Simulation summary

r2SCAN meta-GGA run on EuZrNbB6 [P6mm] finished: net moment m per formula unit = 0.00 μ_B
r2SCAN meta-GGA run on MgVNi6 [P4/mmm, No. 123] finished: net moment m per formula unit = 0.59 μ_B
vdW-DF-cx run on SrMnF6 [P312, No. 149] (remark: another spin order may be lower) finished: net moment m per formula unit = 3.00 μ_B
r2SCAN+D4 run on BiCdO2Cl [P21/m, No. 11] finished: net moment m per formula unit = 0.00 μ_B
r2SCAN meta-GGA run on Y2ScNi2 [C2/m, No. 12] finished: net moment m per formula unit = 0.00 μ_B
r2SCAN meta-GGA run on ZrWRe [Imma] finished: net moment m per formula unit = 0.00 μ_B
r2SCAN meta-GGA run on V2MoCr3 [Cmmm, No. 65] finished: net moment m per formula unit = 1.29 μ_B
r2SCAN meta-GGA run on AgSc(TeO3)2 [P-3, No. 147] finished: net moment m per formula unit = 0.00 μ_B
r2SCAN+U run on HgFe2NbO6 [Immm, No. 71] finished: net moment m per formula unit = 0.00 μ_B
r2SCANh run on NaSn2As3 [Cmc21] finished: net moment m per formula unit = 0.00 μ_B
r2SCAN meta-GGA run on Y3ScZn2 [Pmc21, No. 26] finished: net moment m per formula unit = 0.00 μ_B
r2SCAN meta-GGA run on CrThSe3 [Pnma] finished: net moment m per formula unit = 4.0 μ_B